Calculated properties

Formula  Symmetry  Case  Functional  Remark  net magnetization [μ_B/atom]
Ca7Si16O39  No. 147  -  r²SCAN  -  0.0
orthorhombic perovskite CsPbCl3  -  -  r2SCAN+rVV10  -  0.0
K2MnGeF6  No. 148  120° spin-spiral state  GGA-PBEsol  -  0.0
spinel MgCr2O4  -  -  HSEsol  in its own antiferromagnetic order  0.0